Computed values

When R-3m BaNiF6(10-10) on P21 HfZrO4(001) [ferroelectric hafnia (100)] is calculated with r2SCAN+rVV10 with HSE06 band edges, the VBM of BaNiF6 relative to HfZrO4 is -2.43 eV and the CBM of BaNiF6 relative to HfZrO4 is -4.17 eV. When FO5V3 (Pc) is calculated with r2SCAN+U shifted to the HSE06 gap, the computed absorption onset energy minus bandgap is 0.02 eV, the photon energy at which the direct absorption coefficient reaches 10 μm⁻¹ is 1.78 eV, the direct optical absorption coefficient α at λ = 589 nm is 18 per μm and the ideal solar conversion efficiency of a 0.5 micron thick PV cell without phonon-assisted absorption is 28.5 %. When AsAu2Na (Cmcm) is calculated with r2SCAN meta-GGA, the atomic volume is 22.1 A^3/atom. We ran r2SCAN+rVV10 on CdBeTe2 (Cm) (at 600 K) and found that its phononic part of the thermal conductivity for heat flow along the crystallographic a axis is 2.1 W/mK, its b-axis lattice thermal conductivity is 3.0 W/mK and its LTC along the c-axis is 2.6 W/mK.